Computed values

At the r²SCAN+D4 level, MgCu2-type YFe₂ shows an Y spin moment of 0.56 Bohr magnetons and a Fe spin moment of 2.57 Bohr magnetons. Experimentally, YFe2 (Fd-3m) has an ordered moment of 1.77 μB (MgCu2 type, for Fe).